Computed values

HfPtSe₆Te (No. 11) by r2SCAN+rVV10 => volume of the conventional unit cell 1799 Å³, number of atoms in the cell 72, volume per atom 24.98 Å³
Ag₂I₆Ir (No. 148) by r2SCAN+D3(BJ)-ATM => volume of the unit cell (hexagonal axes) 875.5 Å³, number of atoms in the cell 27